Crystal & Space group & Method & Theoretical minimum direct band gap [eV] \\
\hline
Bi2WO6 & Fmm2 & HSE06 & 3.57 \\
La4Fe3O12 & P-1 & r2SCAN & 0.66 \\